| compound | space group | lab value | theory | result |
|---|---|---|---|---|
| C₁₈H₁₈ClNO | P1̄ | - | r²SCAN+rVV10 | ΔE_hull 192 meV atom⁻¹; cohesive energy (E_coh) 4.96 eV atom⁻¹; density ρ 1.37 g cm⁻³ |
| Cs₂(N₃)I | P4/mbm | - | r²SCAN+rVV10 | ΔE_hull 0.0 meV atom⁻¹; cohesive energy (E_coh) 3.68 eV atom⁻¹; density ρ 4.12 g cm⁻³; ΔEf with SOC -0.774 eV atom⁻¹ |
| lead chromium tin chloride (PbCrSn₂Cl₈) | P1̄ | - | r²SCAN+U+rVV10 | ΔE_hull 70 meV atom⁻¹; density ρ 3.86 g cm⁻³; ΔEf with SOC -1.154 eV atom⁻¹ |
| C₆H₃KN₈O₉ | P1̄ | - | r²SCAN+rVV10 | ΔE_hull 666 meV atom⁻¹; cohesive energy (E_coh) 4.61 eV atom⁻¹; density ρ 2.07 g cm⁻³ |
| LiFe(SO₄)₂ | P2₁ | - | r²SCAN+U | ΔE_hull 10 meV atom⁻¹; density ρ 3.11 g cm⁻³ |
| tetragonal hafnia | - | HfO2 (phase not stated): cohesive energy = 7.815 eV per atom (heats of formation), density = 10.2 g/cm³, formation enthalpy = -271 kcal/mol (298 K) | r2SCAN meta-GGA | ΔE_hull 48 meV atom⁻¹; cohesive energy (E_coh) 7.77 eV atom⁻¹; density ρ 10.5 g cm⁻³; ΔEf with SOC -3.748 eV atom⁻¹ |
| lithium thallium platinum fluoride (LiTlPtF₆) | P3̄1c | - | r2SCAN meta-GGA | ΔE_hull 30 meV atom⁻¹; cohesive energy (E_coh) 3.70 eV atom⁻¹; density ρ 5.90 g cm⁻³; ΔEf with SOC -2.068 eV atom⁻¹ |
| calcium yttrium hydride (CaY₂H₈) | Immm | - | r2SCAN meta-GGA | ΔE_hull 20 meV atom⁻¹; cohesive energy (E_coh) 3.32 eV atom⁻¹; density ρ 3.54 g cm⁻³ |